Simulation summary

formula & symmetry & case & functional & remark & result & experimental value \\
\hline
Ru(0001) with a ScRh$_3$(111) overlayer & - & - & r2SCAN+rVV10 & - & ideal work of separation 5.27 J/m2; closest atomic contact across the interface 2.62 Å; work function of ScRh$_3$ minus that of Ru -0.78 eV & - \\
Y2Ru3Li & R-3m & - & BEEF-vdW & - & ΔE$_f$ -0.20 eV/atom & - \\
tetragonal SnZr$_2$Al & I4/mmm, no. 139 & - & r2SCAN+SOC & - & ΔE$_f$ -0.49 eV/atom & - \\
Mn$_2$SSe$_2$ & - & freestanding sheet & r2SCAN+rVV10+SOC & doubtful & workfunction 5.66 eV & - \\
trigonal Zn$_2$BeTe$_3$ & P3m1, no. 156 & - & DFT-HSE06 & - & computed E$_g$ 2.74 eV & - \\
tetragonal NbAcO$_4$ & I4$_1$/a, no. 88 & - & DFT-r2SCAN & - & main component V$_{zz}$ of the EFG tensor at O 1.30 ×10²¹ V/m²; η of the EFG at O 0.43; modulus of the oxygen nuclear quadrupole coupling e²Qq/h 0.804 MHz; highest ν$_{NQR}$(O) 0.233 MHz & - \\
cotunnite-type BaBrCl & - & - & r2SCAN+rVV10 & - & average phonon frequency of the Ba atoms 82 cm⁻¹; average phonon frequency of the Br atoms 102 cm⁻¹; average phonon frequency of the Cl atoms 126 cm⁻¹ & - \\
HfH$_2$ on ZnTe(001) & - & - & DFT-r2SCAN & - & interface energy per unit area 0.92 J/m2 & - \\
cubic CuIrTi$_2$ & Fm$\bar{3}$m, no. 225 & - & DFT-r2SCAN & - & Ti 3d partial density of states at the Fermi level per eV per Ti atom 1.18; Ir 5d partial density of states at the Fermi level per eV per Ir atom 0.50; Cu 3d partial density of states at the Fermi level per eV per Cu atom 0.22 & - \\
orthorhombic PdTe$_4$ & Pmna, no. 53 & - & r2SCAN+rVV10 & - & shear modulus 11.2 GPa; elastic modulus (E) 30.8 GPa; Poisson's ratio σ 0.38; theoretical density 7.29 g/cm3; bulk modulus B 38.7 GPa & - \\
tetragonal GaCd$_2$CuSe$_4$ & I$\bar{4}$2m, no. 121 & T/K = 300 & r2SCAN+rVV10 & - & median mean free path of heat-carrying phonons 100 nm; median group velocity of heat-carrying phonons 1.9 km s⁻¹; median lifetime of heat-carrying phonons 51 ps & - \\
YPd6Sb & P4/mmm & +2.4% uniaxial strain along [001] & PET-MAD-S 1.6 (machine-learned potential) & - & strain energy 3.651 meV per atom; stress along the uniaxial loading direction (positive for tension) 2.947 GPa & - \\
high-pressure UO$_3$ & - & (100) facet, slab thickness = 13.0 Å & HISS & - & E$_{vac}$ − E$_{VBM}$ 8.55 eV & - \\
monoclinic Ni$_2$Ca$_3$As$_4$ & C2/m, no. 12 & - & DFT-r2SCAN & - & cell volume per atom 20.2 A^3/atom & - \\
tetragonal Al$_2$InAg$_3$Se$_6$ & I$\bar{4}$, no. 82 & v$_{Se}$, 8g (0.23, 0.26, 0.12) & DFT-HSE06 & - & trap level E$_t$ − E$_v$ (0/2+) 0.55 eV; trap depth E$_c$ − E$_t$ (0/2+) 1.26 eV; trap level E$_t$ − E$_v$ (−/0) 1.70 eV; trap depth E$_c$ − E$_t$ (−/0) 0.10 eV & - \\
orthorhombic ReW$_4$ & Fmmm, no. 69 & (113) facet & DFT-r2SCAN & - & workfunction 4.72 eV & - \\
PdNiF6 & R-3 & +1.5% shear strain between [0001] and [11-20] & DFT-PBEsol & - & magnetic moment per atom 0.25 μB/atom & unstrained PdNiF6 (LiSbF6 type, R-3): saturation moment per atom 0.177 μB (4.2 K, magnetization vs 1/H) \\
orthorhombic Pd$_2$Y$_3$Si$_3$ & Cmcm, no. 63 & - & r2SCAN+SOC & The undoped crystal's own electrons and holes change the coefficient by 10 μV/K or more up to 10²¹ per cm³ at 300 K, up to 10²¹ at 600 K and up to 10²¹ at 900 K, and the second set's often at heavier doping and lower temperature too. Those values hang on the overlap, and on giving electrons and holes the same relaxation time. HSE06 gives these bands no gap & intrinsic electrical conductivity divided by the relaxation time at room temperature 130 ×10¹⁸ per Ω m s; intrinsic electrical conductivity divided by the relaxation time at 600 K 130 ×10¹⁸ per Ω m s; intrinsic electrical conductivity divided by the relaxation time at 900 K 130 ×10¹⁸ per Ω m s & - \\
trigonal Mg$_2$AgRb$_3$Cl$_8$ & P$\bar{3}$m1, no. 164 & - & r2SCAN+rVV10 & - & main component V$_{zz}$ of the EFG tensor at Ag -2.52 ×10²¹ V/m²; η of the EFG at Ag 0.00; main component V$_{zz}$ of the EFG tensor at Mg -1.30 ×10²¹ V/m²; η of the EFG at Mg 0.00; modulus of the magnesium nuclear quadrupole coupling e²Qq/h 6.24 MHz; highest ν$_{NQR}$(Mg) 1.87 MHz & - \\
monoclinic AlNa$_3$F$_6$ & P2$_1$/c, no. 14 & - & DFT-HSE06 & - & computed E$_g$ 9.18 eV & - \\
hexagonal SnGaSr & P6$_3$/mmc, no. 194 & - & DFT-r2SCAN & - & ΔE$_f$ -0.64 eV/atom & - \\
Y2RuIrAl & Imm2 & - & DFT-r2SCAN & - & main component V$_{zz}$ of the EFG tensor at Al 4.59 ×10²¹ V/m²; η of the EFG at Al 0.52; modulus of the aluminum nuclear quadrupole coupling e²Qq/h 16.3 MHz; highest ν$_{NQR}$(Al) 4.66 MHz & - \\
rhombohedral Al$_8$MgY$_3$ & R3m, no. 160 & - & DFT-r2SCAN & - & main component V$_{zz}$ of the EFG tensor at Mg -0.08 ×10²¹ V/m²; η of the EFG at Mg 0.00; modulus of the magnesium nuclear quadrupole coupling e²Qq/h 0.400 MHz; highest ν$_{NQR}$(Mg) 0.120 MHz & - \\
MgScSe2 & R-3m & - & DFT-r2SCAN & - & unscreened Drude plasma frequency ħω_p 3.51 eV; smallest principal Drude plasma energy ħω_p 2.68 eV; energy of the lowest plasmon mode 17.79 eV; solar absorptance of an opaque sample 68 %; T$_{vis}$ of a 10 nm film 84 %; hyperbolic spectral bandwidth Δ(ħω) 0.31 eV & - \\
orthorhombic V$_3$B$_4$ & Immm, no. 71 & - & DFT-r2SCAN & - & elastic compliance S$_{11}$ at 0 K 1.64 1/TPa; elastic compliance S$_{22}$ at 0 K 2.22 1/TPa; elastic compliance S$_{33}$ at 0 K 1.62 1/TPa; elastic compliance S$_{12}$ at 0 K -0.41 1/TPa; elastic compliance S$_{13}$ at 0 K -0.15 1/TPa; elastic compliance S$_{23}$ at 0 K -0.41 1/TPa & - \\
TiH & Fm-3m & (100) surface & DFT-r2SCAN & - & workfunction 4.08 eV & - \\
tetragonal Sn$_2$Au$_2$Y & P4/nmm, no. 129 & lattice fixed to that of YCu$_2$Sn$_2$ & DFT-r2SCAN & - & D(E) averaged from about 0.2 eV below to about 0.2 eV above E$_F$ 0.324 states/eV per atom & - \\
CaMg9Pd3 & C2/m & - & DFT-r2SCAN & - & hyperbolic spectral bandwidth Δ(ħω) 0.00 eV; mean imaginary part of the interband dielectric function from 800 to 2500 nm 46 & - \\
Pd3Al & Pm-3m & - & r2SCAN+rVV10 & - & D(E) averaged from about 0.4 eV below to about 0.4 eV above E$_F$ 0.692 states/eV per atom & - \\
rhombohedral V$_9$Ti$_3$MgO$_{16}$ & R$\bar{3}$m, no. 166 & - & r2SCAN+U & - & shear modulus 78 GPa; elastic modulus (E) 201 GPa & - \\
Sr2YAlS5 & Cmc21 & at 600 K & DFT-r2SCAN & - & median speed of heat-carrying phonons along the lowest-κ direction 2.2 km s⁻¹; median relaxation time of heat-carrying phonons along the lowest-κ direction 7.7 ps & - \\
C10H10F6N2Ti & Ibam & - & r2SCAN+rVV10 & - & valence-band separation E$_{v1}$ − E$_{v2}$ 0.00 eV & - \\